Simulation summary

crystal; method; remark; lattice thermal conductivity at room temperature [W/mK]
amorphous Fe0.62Co0.26Zr0.12; r2SCAN meta-GGA; "a learned potential made the glass; some cells are partly ordered; this method failed its lab check"; 0.83